[the study of a defect (r2SCAN, along one configuration coordinate)] orthorhombic ZnBeS2 (#26), point defect P_S: defect's Huang-Rhys factor = 8.1, room-temperature width of the acceptor's emission band = 0.37 eV
[r2SCAN+rVV10] monoclinic KNaVSe3 (#15): energy above hull = 53 meV/atom, cohesive energy = 3.64 eV/atom, density = 3.60 g/cm³
[LAK] tetragonal TiAu2Sn (#123): density of states within about 0.2 eV of the Fermi level = 0.691 states/eV per atom, mean Fermi velocity = 3.986 10⁵ m/s
[r2SCAN+rVV10] TaV2S6 (R-3) (remark: doubtful): lowest optical phonon at the zone centre (negative if imaginary) = -249.2 cm⁻¹
[r²SCAN] tetragonal KNaLa2V2O8 (#129): density = 5.08 g/cm³, energy above competing phases = 38 meV/atom, cohesive energy = 5.95 eV/atom
[r²SCAN] cubic iron (#229), nonmagnetic calculation: density = 9.14 g/cm³, cohesive energy = 3.61 eV/atom, states at Fermi level = 2.646 per eV per atom; vs expt.: Fe (Im-3m): cohesive energy = 406 kJ/mol (enthalpy of atomisation); Fe (α, bcc, Im-3m): density = 7.87 g/cm³ (298 K)
[GGA-PBEsol] orthorhombic AgCu2I2Br2 (#35), 1/1 SL: formation energy = -0.38 eV per atom
[r2SCAN+rVV10] triclinic C9H8BrNO2 (#2): calculated least direct gap = 2.06 eV
[HSE] hexagonal Pt5Cu (#187) (remark: doubtful: it includes the strain energy of another functional's geometry): formation energy = -0.04 eV per atom
[r²SCAN] orthorhombic YRuSi (#62): elastic constant (C11) = 234 GPa, elastic constant (C12) = 94.3 GPa, elastic constant (C13) = 89.9 GPa, elastic constant (C22) = 206 GPa, elastic constant (C23) = 134 GPa, elastic constant (C33) = 174 GPa
[r2SCAN+U] Ce2NCl3 (Ibam), (010) surface, ending in Cl over Ce: outer atoms move out from slab middle (Cl) = 0.09 Å
[r2SCAN+rVV10] I-42d SiO2(110) deposited on P63mc CdBr2(0001) [4H polytype], coincidence cell 2: work of separation = 0.662 J/m², shortest distance across = 2.22 Å, interface dipole = 2.22 eV
[r²SCAN] PbMgCd2F8 (P2/m): hole mass (at 12° from [10−1]) = 0.85 m_e, hole mass (along b) = 1.6 m_e, hole mass (at 11° from [101]) = 12 m_e
[r2SCAN with HSE06's shift] SiZnAlOx glass (Si:Zn:Al = 59:22:19) (remark: a learned potential made the glass): calculated Tauc gap = 4.856 eV, refractive index at 633 nm = 1.564
[r²SCAN] cubic CaLaRh2 (#225): volume = 21.2 Å³ per atom
[r²SCAN] tetragonal ZrIr5P (#123): volume = 15.0 Å³ per atom
[r2SCAN+rVV10] Cm ScAl3N4(010) deposited on P63mc MoN(11-20) (remark: this method missed its lab check): static permittivity of the film along the normal = 9.17
[r²SCAN] tetragonal AgMgAsO4 (#82), at 300 kelvin: median free path (heat carriers) = 15 nm, median speed (heat carriers) = 1.8 km/s, median lifetime (heat carriers) = 9.9 ps
[r²SCAN] Sr3Rh2Zn (R-3c): volume = 27.7 Å³ per atom
[r2SCAN+rVV10] monoclinic Sc6SnTe5 (#12): field gradient Vzz (Sn) = -0.36 ×10²¹ V/m², field gradient's asymmetry (Sn) = 0.31
[HSE] tetragonal CdRu2Al3 (#123): elastic constant C33 = 118.6 GPa, elastic constant C44 = 77.35 GPa, Poisson's ratio (Hill average) = 0.235, longitudinal speed of sound in a polycrystal = 5.558 km/s, transverse speed of sound in a polycrystal = 3.271 km/s, elastic Debye temperature = 437.8 K
[r2SCAN+rVV10] Fm-3m BaF2(111) deposited on Fm-3m Xe(111): work of separation = 0.176 J/m², shortest distance across = 3.69 Å, interface dipole = 0.198 eV
[r2SCAN+rVV10] Ba6Au3IBr2 (C2/m): resistivity times mean free path along worst axis = 499 ×10⁻¹⁶ Ω m²
[r²SCAN] Y6RhIn2 (P-62m): log moment slope with log volume = -0.10, hydrostatic bulk modulus = 57.6 GPa
[r²SCAN] Y3Zn3Ga (Imm2): electrons per atom (filled shells, Y 4d) = 2.3, band centre from the Fermi level (filled shells, Y 4d) = -1.58 eV, electrons per atom (filled shells, Zn 3d) = 9.9, band centre from the Fermi level (filled shells, Zn 3d) = -7.22 eV, electrons per atom (filled shells, Ga 4s) = 1.3, band centre from the Fermi level (filled shells, Ga 4s) = -6.50 eV
[r²SCAN] TaNi4Pt (F-43m): shear modulus = 125 GPa, Young's modulus = 324 GPa, Poisson ratio = 0.29, density = 14 g/cm³, hydrostatic bulk modulus = 260 GPa, universal anisotropy index = 0.02
[r2SCAN with HSE06 band edges] Ta2Si on Si(001), with segregated As (remark: this method failed its lab check): electron barrier = 0.29 eV, hole barrier = 0.83 eV
[r²SCAN] monoclinic K2B2S7 (#15), at 300 kelvin: lattice thermal conductivity (a) = 1.3 W/(m K), lattice thermal conductivity (b) = 0.73 W/(m K), lattice thermal conductivity (c) = 0.96 W/(m K)
[r²SCAN] orthorhombic La3SbO7 (#63): electronic permittivity = 4.18, ionic permittivity = 26.0, refractive index = 2.04, birefringence = 0.036, reflectance below the gap = 0.118, electronic polarisability = 20.3 Å³ per formula unit
[r²SCAN] monoclinic CaIrO4 (#4): cohesive energy with spin-orbit coupling = 4.92 eV/atom
[r²SCAN] orthorhombic La4Ni13C4 (#65): formation energy = -0.26 eV per atom
[r2SCAN+rVV10] tetragonal LaPdBi2 (#139): width of hyperbolic range = 0.00 eV, mean interband ε2 from 800 to 2500 nm = 34